With dielectric-dependent PBE0, we obtain for Ti0.7Al0.3O1.85/gallium nitride (remark: a learned potential made the glass) a calculated insulator gap of 5.290 eV.